[DFT-r2SCAN] MgFeC2 [Amm2]: unit cell volume (Z = 2) = 84.56 Å³
[DFT-r2SCAN] YZn2Al2 [Fmmm]: unit-cell volume = 362.8 Å³, number of formula units Z = 4
[MACE-MPA-0 (machine-learned potential)] awaruite (Ni3Fe): unit-cell volume (4 atoms) = 44.64 Å³, volume per atom = 11.16 Å³
[rev-vdW-DF2] PtRhSe2IF [P-1]: unit cell volume (Z = 2) = 292.7 Å³, volume per atom = 24.39 Å³
[CHGNet 0.3.0+D3(BJ) (machine-learned potential)] HfZr2TiO8 [I-4, No. 82]: unit cell volume = 266.5 Å³, number of formula units Z = 2
[DFT-r2SCAN] Ga7P3As3Sb [R3m, No. 160]: cell volume (hexagonal axes) = 943.5 Å³, number of atoms in the cell = 42
[CHGNet 0.3.0 (machine-learned potential)] α-MoSi2 [I4/mmm]: unit-cell volume (Z = 2) = 81.54 Å³
[DFT-r2SCAN] silicon [C2/m, No. 12]: volume of the unit cell = 2036 Å³, number of atoms in the cell = 100
[DFT-PBEsol] AuInS2 [R-3m, No. 166]: cell volume V (hexagonal axes) = 281.9 Å³, number of formula units Z = 3
[DFT-PBEsol] Cu3Au-type VIr3: conventional cell volume = 54.62 Å³, number of formula units Z = 1
[MACE-MPA-0 (machine-learned potential)] Ta6V2CrCo3 [Immm, No. 71]: cell volume (24 atoms) = 355.7 Å³
[MACE-MPA-0 (machine-learned potential)] Sr2TiHfO6 [Amm2]: volume of the conventional unit cell (20 atoms) = 268.8 Å³
[DFT-r2SCAN] MgAlSiN3 [Cc]: cell volume = 252.7 Å³, number of formula units Z = 4
[DFT-PBEsol] InBiTe2 [C2/c, No. 15]: cell volume V = 531.8 Å³, number of atoms in the cell = 16
[PBE+U] Li2Cu4FeO4 [P4_2/nmc, No. 137]: unit cell volume (22 atoms) = 239.1 Å³, volume per atom = 10.87 Å³
[DFT-PBEsol] WCuAl [Imma, No. 74]: cell volume = 158.7 Å³, number of atoms in the cell = 12
[DFT-PBEsol] Sr3PtP4 [Immm]: conventional cell volume = 377.1 Å³, number of formula units Z = 2
[SevenNet-l3i5 (machine-learned potential)] V3Cr2 [I4/mmm, No. 139]: cell volume V = 125.2 Å³, number of atoms in the cell = 10
[DFT-r2SCAN] AuCuF6 [R-3, No. 148]: unit cell volume (hexagonal axes) = 336.7 Å³, number of atoms in the cell = 24, volume per atom = 14.03 Å³
[r2SCAN+U+rVV10] Rb7Mn2I11 [R3, No. 146]: unit cell volume (hexagonal axes) = 5549 Å³, number of formula units Z = 6, volume per atom = 46.24 Å³
[rev-vdW-DF2] cadmium germanium nitride [R3m, No. 160]: unit cell volume (hexagonal axes, 12 atoms) = 163.7 Å³
[DFT-r2SCAN] TaSTe [F-43m, No. 216]: volume of the conventional unit cell = 1189 Å³, number of atoms in the cell = 48, volume per atom = 24.78 Å³
[DFT-r2SCAN] MnNiP [Pnma, No. 62]: cell volume V (12 atoms) = 143.2 Å³
[DFT-r2SCAN] ScCoC [P4_2/mmc, No. 131]: unit cell volume = 78.12 Å³, number of formula units Z = 2